Compound	Symmetry	System	Functional	Remark	Result
Gd3Te2Se	P-3m1	-	DFT-r2SCAN	not the ground state	N(E) within ~0.2 eV of E_F 0.789 states/eV per atom; spin polarization around the Fermi energy -18.54 %; maximum local spin moment 6.829 Bohr magnetons
Fd-3m Si(111) grown on P-3m1 BaMg2Bi2(0001)	-	-	r²SCAN+rVV10	-	separation work 1.34 J/m^2; smallest cross-interface atomic separation 2.51 angstrom; interface dipole potential step ΔV 1.47 eV
As4BaNa2	C2/c, No. 15	-	r²SCAN+rVV10	-	average Bader volume per Na atom 10.0 Å^3; average Bader volume per Ba atom 29.7 Å^3; average Bader volume per As atom 33.6 Å^3
La4Pt	I4/m	-	DFT-r2SCAN	-	reflectivity at 450 nm 59 %; reflectivity at 550 nm 64 %; reflectivity at 633 nm 65 %; reflectivity at 650 nm 65 %
TaNbWMo	I4/mmm	-	DFT-PBEsol	-	lowest optical phonon frequency at Γ (imaginary shown as negative) 121.3 cm^-1
NNb2Zr(100) slab	P4/nmm, No. 129	film thickness 9.8 Å	DFT-r2SCAN	-	⟨d_NN⟩ 2.293 angstrom; extent of the slab's atomic coordinates along the surface normal 8.291 angstrom; smallest interatomic separation 1.952 angstrom
NiTi2Zn2	P4/nmm, No. 129	-	DFT-r2SCAN	-	principal component of the electric field gradient at the nickel site -1.50 ×10²¹ V/m²; EFG asymmetry parameter η at the Ni site 0.00; absolute value of the nuclear quadrupole coupling constant of nickel 5.89 MHz; highest Ni NQR frequency 2.95 MHz
MnNb2O6	Pbcn, No. 60	-	B3LYP	-	formation enthalpy -2.82 eV per atom
CdF6Na2Ni	P21/c, No. 14	-	DFT-HSE06	-	magnitude of the largest Ni magnetic moment within atomic spheres 1.76 Bohr magnetons
Mg2SeTe	R-3m, No. 166	-	DFT-PBEsol	-	static dielectric constant ε_0 20.5
K2CrRh2S6	C2/m	-	DFT-HSE06	-	computed VBM–CBM gap 0.00 eV
film of I-42d CaGeN2(110) on Fd-3m Ge(111), lattice match 2	-	-	r²SCAN+rVV10 with HSE06 band edges	-	band offset VBM(film) − VBM(substrate) -1.95 eV; band offset CBM(film) − CBM(substrate) 1.39 eV